DFT-HSE06 gives the (001) surface of Sm2OS2 (space group P21/c) (ending in S over S and O, from the bulk band edges) (remark: 4f levels left out) an E_vac − E_VBM of 6.66 eV.
r²SCAN+rVV10 predicts that Cu4SnTe4 (space group P-1) has a formation energy from the elements of -0.06 eV per atom.